Simulation summary

With r2SCAN with HSE06 band edges, we obtain for a Ca-on-Zr antisite in Ca1 O8 V2 Zr1 (space group I-4m2) (under the most favorable growth conditions for the defect) (remark: further charges may be stable) a ΔE_f(q = -1) with the Fermi energy at the VBM of 4.92 eV and a ΔE_f(q = -2) with the Fermi energy at the VBM of 6.04 eV.
With HSE06, we obtain for Al2 Mn1 V1 (space group F-43m) (under uniaxial strain of -2% in the [110] direction) (remark: doubtful: the k-points may have missed a band edge, or a crossing of bands) a calculated E_gap of 0.26 eV.
With r2SCAN, we obtain for Li3 O4 Ru1 (space group P2/c) a per-axis rms displacement of Li atoms from equilibrium at 298 K of 0.123 Å, a per-axis rms displacement of Ru atoms from equilibrium at 298 K of 0.060 Å and a per-axis rms displacement of O atoms from equilibrium at 298 K of 0.077 Å.
With r2SCAN, we obtain for Au1 Pd3 Si4 Sr2 (space group P-4m2) a distance between nearest silicon atoms of 2.46 Å, a nearest-neighbour Pd–Si distance of 2.48 Å, a nearest-neighbour Au–Si distance of 2.54 Å and a nearest-neighbour Sr–Pd distance of 3.29 Å.